Formula	Space group	Case	Functional	Remark	Result
Ga6Ta10N	P-31m	-	r2SCAN	-	root mean square atomic displacement (Ta, ∥ c, 298 K) 0.062 Å; root-mean-square displacement of tantalum perpendicular to the c axis at 298 K 0.057 Å; root mean square atomic displacement (Ga, ∥ c, 298 K) 0.076 Å; root-mean-square displacement of gallium perpendicular to the c axis at 298 K 0.058 Å; root mean square atomic displacement (N, ∥ c, 298 K) 0.071 Å; root-mean-square displacement of nitrogen perpendicular to the c axis at 298 K 0.065 Å
Ba5Ru2O9(O2)	C2/c	-	r2SCAN	-	volume 15.5 Å³/atom
C18H20N6O10	C2	-	r2SCAN+rVV10	-	stiffness coefficient c46 0.1 GPa
In4RuLa	Cmcm	-	r2SCAN	-	density of states at the Fermi level 0.47 per eV per atom
Sr2In2Al	C2/m	-	r2SCAN	-	In 5s PDOS per atom integrated over occupied states 1.3; centroid of the occupied In 5s PDOS (EF = 0) -5.38 eV; In 5p PDOS per atom integrated over occupied states 2.7; centroid of the occupied In 5p PDOS (EF = 0) -1.69 eV; Al 3p PDOS per atom integrated over occupied states 2.5; centroid of the occupied Al 3p PDOS (EF = 0) -2.33 eV
Li2O2	C2/m	fluorine at the oxygen position, atomic chemical potentials pinned by the products of host decomposition	r2SCAN with HSE06 band edges	further charges may be stable	energy of defect formation with the Fermi level at the gap centre 0.62 eV
Nd2WO6	P212121	-	r2SCAN	-	highest electromechanical coupling k² in the thickness-shear mode 1.2 %; max. e31,f (clamped film) 0.64 C/m²; largest energy harvesting figure of merit e31,f²/ε 2.6 GPa
MgMoTeO6 (2L)	-	-	r2SCAN+rVV10	-	interfacial work of separation 0.514 J/m2; tangential interface stiffness (Kt) 47.9 GPa/nm; interlayer gap d_gap (nucleus to nucleus) 1.274 Å
NiPbRb2F6	Fm-3m	-	r2SCAN+U	-	magnetic moment per atom 0.00 Bohr magnetons per atom
Ta2BaO6	P-31m	nitrogen at the oxygen position	r2SCAN with HSE06 band edges	further charges may be stable	emission linewidth at 300 K for electron capture by the 0 charge state 0.79 eV
Nb2V3Fe	R-3m	-3% biaxial strain in the (0001) plane	r2SCAN	-	perpendicular strain ε⊥ along the (0001) normal 3.293 %
AgZn3Ca6Ba2	I4mm	-	MS-B86bl	-	density of electronic states g(E) within roughly 0.4 eV on either side of the Fermi level 0.843 states/eV per atom